First-principles data

Task: estimate the DFT (r2SCAN) result for PdMgBaGe2 (space group I-4m2).
Answer: quadrupole coupling size (Mg) 0.889 MHz, highest NQR line (Mg) 0.267 MHz, field gradient Vzz (Pd) 1.13 ×10²¹ V/m², field gradient's asymmetry (Pd) 0.00, quadrupole coupling size (Pd) 18.1 MHz and highest NQR line (Pd) 5.43 MHz

Q: What does DFT (r2SCAN) give for Ca2SrGe6 (space group P6/mmm)?
A: The quadrupole coupling size (Ca) is 0.255 MHz, the highest NQR line (Ca) is 0.055 MHz, the field gradient Vzz (Ge) is -6.45 ×10²¹ V/m², the field gradient's asymmetry (Ge) is 0.21, the quadrupole coupling size (Ge) is 30.6 MHz and the highest NQR line (Ge) is 5.07 MHz.